Formula, Symmetry, Functional, Remark, Net magnetic moment [μB per formula unit]
Mn2Li2OF6, No. 2, r²SCAN+U, the magnetic order is undecided, 8.00